Simulation summary

Ca2YCu9 (No. 166) was studied in r2SCAN meta-GGA, where its energy above the ground-state hull equals 19 meV/atom, its atomisation energy per atom equals 3.74 eV atom⁻¹, its density of states at the Fermi level equals 0.49 per eV per atom, its unrenormalised electronic heat capacity coefficient equals 13.9 mJ/(mol K²) and its density equals 6.54 g/cm³.
Ruddlesden–Popper Sr2LaMn2O7 was studied in r2SCAN+U, where its energy above the ground-state hull equals 0.0 meV/atom, its density of states at the Fermi level equals 0.07 per eV per atom, its unrenormalised electronic heat capacity coefficient equals 1.9 mJ/(mol K²) and its density equals 5.92 g/cm³.
MgWPt6 (No. 225) was studied in r2SCAN meta-GGA, where its energy above the ground-state hull equals 12 meV/atom, its atomisation energy per atom equals 5.94 eV atom⁻¹, its density of states at the Fermi level equals 0.67 per eV per atom, its unrenormalised electronic heat capacity coefficient equals 12.64 mJ/(mol K²), its density equals 18.9 g/cm³ and its spin-orbit-corrected formation energy per atom equals -0.450 eV atom⁻¹.
Within r2SCAN meta-GGA, YbAu2 (No. 139) is found to have an energy above the ground-state hull of 0.0 meV/atom, an atomisation energy per atom of 3.78 eV atom⁻¹, a density of states at the Fermi level of 1.49 per eV per atom, an unrenormalised electronic heat capacity coefficient of 10.53 mJ/(mol K²), a density of 15.07 g/cm³ and a spin-orbit-corrected formation energy per atom of -0.844 eV atom⁻¹.